{"formula": "ThCr2Si2-type BaRu2As2", "sg": "I4/mmm", "xc": "r²SCAN", "interband ε2 (0.5 eV)": 5.1, "interband ε2 (0.75 eV)": 12, "interband ε2 (1 eV)": 18, "interband ε2 (1.25 eV)": 17, "interband ε2 (1.5 eV)": 22, "interband ε2 (2 eV)": 13}
{"formula": "Zn3Tm", "sg": "No. 62", "xc": "r²SCAN", "interband ε2 (3 eV)": 15, "interband ε2 (5 eV)": 6.8}
{"formula": "CaMgZn2Ga2", "sg": "P-3m1", "xc": "r²SCAN", "interband ε2 (3 eV)": 15, "interband ε2 (5 eV)": 6.3}
{"formula": "Zr3Zn4Ga2", "sg": "C2/m", "xc": "r²SCAN", "interband ε2 (3 eV)": 13, "interband ε2 (5 eV)": 12}
{"formula": "Rh4AlSi3", "sg": "R3", "xc": "r²SCAN", "interband ε2 (0.5 eV)": 17, "interband ε2 (0.75 eV)": 18, "interband ε2 (1 eV)": 25, "interband ε2 (1.25 eV)": 16, "interband ε2 (1.5 eV)": 14, "interband ε2 (2 eV)": 12}
{"formula": "RhSi", "sg": "No. 14", "xc": "r²SCAN", "interband ε2 (3 eV)": 17, "interband ε2 (5 eV)": 10}
{"formula": "Al2Zn2MgSr", "sg": "No. 164", "xc": "r²SCAN", "interband ε2 (3 eV)": 12, "interband ε2 (5 eV)": 4.6}
{"formula": "Sc2BiO2", "sg": "No. 139", "xc": "r²SCAN", "interband ε2 (3 eV)": 7.1, "interband ε2 (5 eV)": 5.1}
{"formula": "Ga2CaSb2", "sg": "No. 194", "xc": "r2SCAN+rVV10", "interband ε2 (0.5 eV)": 0.06, "interband ε2 (0.75 eV)": 0.19, "interband ε2 (1 eV)": 0.74, "interband ε2 (1.25 eV)": 1.6, "interband ε2 (1.5 eV)": 2.8, "interband ε2 (2 eV)": 8.2}
{"formula": "Al4Co5Mn", "sg": "No. 123", "xc": "r²SCAN", "interband ε2 (0.5 eV)": 36, "interband ε2 (0.75 eV)": 37, "interband ε2 (1 eV)": 28, "interband ε2 (1.25 eV)": 28, "interband ε2 (1.5 eV)": 21, "interband ε2 (2 eV)": 14}
{"formula": "NiCuF2", "sg": "No. 166", "xc": "r2SCAN+U+rVV10", "interband ε2 (0.5 eV)": 0.01, "interband ε2 (0.75 eV)": 1.0, "interband ε2 (1 eV)": 2.8, "interband ε2 (1.25 eV)": 2.9, "interband ε2 (1.5 eV)": 2.9, "interband ε2 (2 eV)": 3.2}
{"formula": "PdThLiGe2", "sg": "No. 119", "xc": "r²SCAN", "interband ε2 (3 eV)": 16, "interband ε2 (5 eV)": 7.7}
{"formula": "InPt4Ba2Sb3", "sg": "No. 115", "xc": "r²SCAN", "interband ε2 (3 eV)": 7.7, "interband ε2 (5 eV)": 7.3}
{"formula": "Ga2Zn7Mg3", "sg": "No. 166", "xc": "r²SCAN", "interband ε2 (3 eV)": 11, "interband ε2 (5 eV)": 1.9}
{"formula": "CdSm2Ge2", "sg": "No. 127", "xc": "r²SCAN", "interband ε2 (3 eV)": 20, "interband ε2 (5 eV)": 8.2}
{"formula": "La2Zn4GeSi3", "sg": "P-4m2", "xc": "r²SCAN", "interband ε2 (3 eV)": 19, "interband ε2 (5 eV)": 7.2}
{"formula": "Y4N3", "sg": "No. 139", "xc": "r²SCAN", "interband ε2 (3 eV)": 5.7, "interband ε2 (5 eV)": 5.8}
{"formula": "HoIr", "sg": "Pm-3m", "xc": "r²SCAN", "interband ε2 (0.5 eV)": 133, "interband ε2 (0.75 eV)": 83, "interband ε2 (1 eV)": 49, "interband ε2 (1.25 eV)": 32, "interband ε2 (1.5 eV)": 21, "interband ε2 (2 eV)": 11}
{"formula": "Al2RhRu", "sg": "No. 123", "xc": "r²SCAN", "interband ε2 (3 eV)": 10, "interband ε2 (5 eV)": 5.1}
{"formula": "PtSrSbO6", "sg": "No. 149", "xc": "r²SCAN", "interband ε2 (0.5 eV)": 7.1, "interband ε2 (0.75 eV)": 1.8, "interband ε2 (1 eV)": 0.08, "interband ε2 (1.25 eV)": 2.5, "interband ε2 (1.5 eV)": 1.8, "interband ε2 (2 eV)": 0.90}
{"formula": "BiAl2Au8", "sg": "No. 12", "xc": "r²SCAN", "interband ε2 (3 eV)": 8.5, "interband ε2 (5 eV)": 4.8}
{"formula": "NiYSb", "sg": "No. 186", "xc": "r²SCAN", "interband ε2 (3 eV)": 13, "interband ε2 (5 eV)": 9.1}
{"formula": "SnNi8Sc3", "sg": "No. 160", "xc": "r²SCAN", "interband ε2 (0.5 eV)": 77, "interband ε2 (0.75 eV)": 41, "interband ε2 (1 eV)": 46, "interband ε2 (1.25 eV)": 42, "interband ε2 (1.5 eV)": 34, "interband ε2 (2 eV)": 20}
{"formula": "MgRu2Ga2", "sg": "P4/mbm", "xc": "r²SCAN", "interband ε2 (3 eV)": 9.4, "interband ε2 (5 eV)": 9.3}